First-principles data

PET-OMat-S (machine-learned potential) run on triclinic CaZrC₄ in P1̄, no. 2 finished: cell volume (6 atoms) = 78.53 Å³, volume per atom = 13.09 Å³
DFT (LDA) run on cubic ZrSnPt₆ in Fm3̄m, no. 225 finished: unit cell volume (32 atoms) = 502.8 Å³
r²SCAN+rVV10 run on Na2TlGaSe4 in I-4 finished: volume of the unit cell = 453.0 Å³, number of formula units Z = 2, volume per atom = 28.31 Å³
DFT-r2SCAN run on cubic TiRuTe in F4̄3m, no. 216 finished: unit cell volume = 227.6 Å³, number of formula units Z = 4, volume per atom = 18.97 Å³
r²SCAN+rVV10 run on OsO2F in C2 finished: unit cell volume = 187.0 Å³, number of atoms in the cell = 16
DFT-r2SCAN run on cubic RhPdZn₂ in Fm3̄m, no. 225 finished: unit cell volume = 216.5 Å³, number of formula units Z = 4
DFT-HSE06 run on tetragonal PdCu₂ in I4/mmm, no. 139 finished: unit cell volume = 78.06 Å³, number of formula units Z = 2
DFT-PBEsol run on hexagonal W₃Co₂Al₃ in P6̄2m, no. 189 finished: volume of the unit cell = 113.0 Å³, number of formula units Z = 1, volume per atom = 14.12 Å³
DFT-r2SCAN run on orthorhombic Ti₃SiN in Cmcm, no. 63 finished: conventional cell volume = 260.2 Å³, number of atoms in the cell = 20, volume per atom = 13.01 Å³
r²SCAN+rVV10 run on Cd3ZnGe2Si2As8 in P-4 finished: volume of the conventional unit cell = 378.6 Å³, number of atoms in the cell = 16, volume per atom = 23.66 Å³
optB88-vdW run on monoclinic RhPoBr in C2/m, no. 12 finished: unit cell volume (12 atoms) = 328.7 Å³
DFT-HSE06 run on stannite MgCu₂SnS₄ finished: unit cell volume (Z = 2) = 334.5 Å³
DFT-PBEsol run on rhombohedral potassium niobate finished: cell volume (hexagonal axes) = 192.7 Å³, number of atoms in the cell = 15
DFT-HSE06 run on orthorhombic NbZr₂CN₂ in Imm2, no. 44 finished: cell volume = 140.4 Å³, number of formula units Z = 2
DFT-HSE06 run on orthorhombic K₂TlAgH₄ in Imm2, no. 44 finished: unit cell volume = 301.2 Å³, number of atoms in the cell = 16, volume per atom = 18.82 Å³
rVV10 run on trigonal Sc₂H₂IBr₃ in P3m1, no. 156 finished: volume of the conventional unit cell (Z = 1) = 166.0 Å³, volume per atom = 20.75 Å³